{"formula": "defect chalcopyrite ZnGa2S4(100) surface", "case": "outermost layer a half layer of S, subsurface ZnGa2", "xc": "r²SCAN", "surface energy [J/m2]": 0.62}
{"formula": "schafarzikite-type CoSb2O4(110) surface", "xc": "r²SCAN", "surface energy [J/m2]": 0.31}
{"formula": "FePdNi4(100) surface", "sg": "C2/m", "case": "3.8 Å thin film", "xc": "r²SCAN", "surface energy [J/m2]": 2.31}
{"formula": "herzenbergite (SnS)", "case": "(101)-oriented surface, outermost layer Sn, subsurface Sn and S", "xc": "r2SCAN+rVV10", "surface energy [J/m2]": 0.38}
{"formula": "Cu3TaTe2Se2(130) surface", "sg": "Cmm2", "xc": "r²SCAN", "surface energy [J/m2]": 0.57}
{"formula": "Zr21S8(001) surface", "sg": "I4/m", "xc": "r²SCAN", "surface energy [J/m2]": 1.66}
{"formula": "HgGaSbTe", "sg": "R3m", "case": "(11-20) surface, ending in HgGaSbTe over HgGaSbTe", "xc": "r2SCAN+rVV10", "surface energy [J/m2]": 0.41}
{"formula": "Hf2Ni2InSb(100) surface", "sg": "I-42d", "case": "spin-unpolarized", "xc": "r²SCAN", "surface energy [J/m2]": 1.99}
{"formula": "TlYTe2(10-14) surface", "sg": "R-3m", "case": "outermost layer Te, subsurface TlY", "xc": "r2SCAN+rVV10", "surface energy [J/m2]": 0.42}
{"formula": "ZnIn3N4(331) surface", "sg": "P-43m", "xc": "r²SCAN", "surface energy [J/m2]": 1.30}
{"formula": "Y2TeSe(110) surface", "sg": "P4mm", "case": "8.7 Å thin film", "xc": "LDA+SOC", "surface energy [J/m2]": 0.57}
{"formula": "SrZrSe3", "sg": "Pnma", "case": "(100) surface", "xc": "r²SCAN", "surface energy [J/m2]": 0.44}
{"formula": "InSnSb(11-20) surface", "sg": "P3m1", "case": "8.6 Å thin film", "xc": "HSE", "remark": "doubtful: it includes the strain energy of another functional's geometry", "surface energy [J/m2]": 0.36}
{"formula": "PdNiGe(10-10) surface", "sg": "P-62m", "case": "16.1 Å thin film", "xc": "MACE-MPA-0 (machine-learned potential)", "surface energy [J/m2]": 1.35}
{"formula": "K2NaAlO3(11-1) surface", "sg": "C2/m", "xc": "r²SCAN", "surface energy [J/m2]": 0.45}
{"formula": "CaCrO4(101) surface", "sg": "I41/amd", "case": "outermost layer Ca, subsurface 2 O", "xc": "r²SCAN", "surface energy [J/m2]": 0.63}
{"formula": "Cs2CdPb(110) surface", "sg": "Cmcm", "xc": "r2SCAN+rVV10", "surface energy [J/m2]": 0.30}
{"formula": "VIrBe4(111) surface", "sg": "F-43m", "xc": "GGA-PBEsol", "surface energy [J/m2]": 2.89}
{"formula": "BaAu6Ge", "sg": "R-3m", "case": "(11-20) surface, 10.2 Å film", "xc": "GGA-PBEsol", "surface energy [J/m2]": 0.88}
{"formula": "CuAu2Hg2(041) surface", "sg": "Cmmm", "xc": "r²SCAN", "remark": "perhaps lowered by a distortion", "surface energy [J/m2]": 0.63}
{"formula": "Ti4Pb(100) surface", "sg": "I4/m", "xc": "r²SCAN", "surface energy [J/m2]": 1.58}
{"formula": "1T-PtTe2(0001) surface", "xc": "r2SCAN+rVV10", "surface energy [J/m2]": 0.27}
{"formula": "Ba3NbO6", "sg": "P1", "case": "(01-1) surface", "xc": "r²SCAN", "surface energy [J/m2]": 0.53}
{"formula": "TaNbN2(01-11) surface", "sg": "P3m1", "xc": "r²SCAN", "surface energy [J/m2]": 2.85}